Calculated properties

Calculations on the lead zirconium fluoride PbZrF8 in I-4m2 with r2SCAN (remark: the crystal is unstable) yield a reaction energy for F2 evolution of 1.63 eV per molecule.
Calculations on interstitial Sn in Sr2SnO4 in Cmce with r2SCAN with HSE06 band edges (remark: further charges may be stable) yield a ZPL (e⁻ capture at q = +3) of 2.62 eV, a Franck–Condon shift for electron capture at charge +3 of 1.55 eV, a peak photon energy emitted if electron capture by the +3 charge state is radiative of 1.07 eV and an emission linewidth at 300 K for electron capture by the +3 charge state of 0.72 eV.
Calculations on intermetallic CaMgCu in P21/c with r2SCAN yield a Ca 3d projected DOS at the Fermi level (states/eV per Ca atom) of 0.51 and a Cu 3d projected DOS at the Fermi level (states/eV per Cu atom) of 0.062.
With r2SCAN+rVV10, we obtain for MnPo in P4/nmm a mass density of 7.15 g/cc, a decomposition energy (negative if stable) of -117 meV per atom and a cohesive energy Ec of 3.29 eV per atom.